Computed values

r²SCAN predicts that FeCo4Al5 (P4/mmm) (remark: doubtful: it includes the strain energy of another functional's geometry) has a heat of formation of -0.5 eV/atom.
r2SCAN+D3(BJ) gives C10H6Br2AgI4N2 (P-1) (remark: doubtful: a missing or small moment may come from starting with too little spin, or none) a heat of formation of 0.0 eV/atom.
MACE-MPA-0 (machine-learned potential) predicts that MgGeSbAs (P1) has a heat of formation of -0.1 eV/atom.
r²SCAN gives YAgZn<sub>2</sub> (Fm-3m, no. 225) a heat of formation of -0.3 eV/atom.